First-principles data

| crystal | symmetry | functional | real part ε$_{1}$ of the complex permittivity for 633 nm light | optical dielectric constant (imaginary part, 633 nm) |
|---|---|---|---|---|
| Au5ZnBi | P4/mmm | r2SCAN meta-GGA | -17 | 13 |
| Dy4NiGa12 | Im-3m | r2SCAN meta-GGA | -4.7 | 33 |
| LiSc$_{2}$Mg$_{5}$ | I4/mmm | r2SCAN meta-GGA | -6.2 | 17 |
| La$_{3}$Au$_{2}$O | C2/c | r2SCAN meta-GGA | -5.5 | 10 |
| HgBi2 | C2/c | r2SCAN+rVV10 | -25 | 10 |
| LaCuGa$_{5}$ | P4/mmm | r2SCAN meta-GGA | -17 | 30 |
| Nb$_{2}$RuPt$_{6}$ | C2/m | r2SCAN meta-GGA | 1.3 | 31 |
| Sr$_{2}$Rh$_{2}$Al | Immm | r2SCAN meta-GGA | 0.23 | 12 |
| NbIrPd | Cmcm | r2SCAN meta-GGA | 13 | 30 |
| LaPt$_{2}$As$_{2}$ | P4/nmm | r2SCAN meta-GGA | 3.7 | 15 |
| CuZnAl$_{4}$ | I4$_{1}$/amd | r2SCAN meta-GGA | 18 | 11 |
| Cs$_{2}$Y$_{2}$Bi$_{2}$S | I4/mmm | r2SCAN+rVV10 | 7.4 | 6.9 |
| AlB2-type VB$_{2}$ | - | r2SCAN meta-GGA | -7.5 | 15 |
| Sr$_{2}$AgHg | Amm2 | r2SCAN meta-GGA | -9.2 | 7.3 |
| ZrCoPdZn | F-43m | r2SCAN meta-GGA | 3.8 | 19 |
| Ba$_{2}$PdAu$_{3}$In$_{4}$ | P$\bar{4}$m2 | r2SCAN meta-GGA | -15 | 15 |